Computed values

crystal, symmetry, method, result
orthorhombic Sr₃(CN₂)F₄, "Cmmm, orthorhombic", r2SCAN, unit-cell volume 326.6 Å³; number of formula units Z 2; volume per atom 16.33 Å³
orthorhombic Mg₂GaGe, "Amm2, orthorhombic", r2SCAN, unit-cell volume (8 atoms) 157.5 Å³; volume per atom 19.69 Å³